First-principles data

compound, method, electron mobility at 300 K (in the basal plane) [cm²/(V s)], "electron mobility at 300 K (across the stress, on average) [cm²/(V s)]", hole mobility at 300 K (mean over directions) [cm²/(V s)], hole mobility at 300 K (in the basal plane) [cm²/(V s)], hole mobility at 300 K (along c) [cm²/(V s)], hole mobility at 300 K (along the stress) [cm²/(V s)]
2H-MoTe₂, PBEsol on HSE06 bands + SOC, 144.2, 144.2, 94.42, 116.3, 50.66, 50.66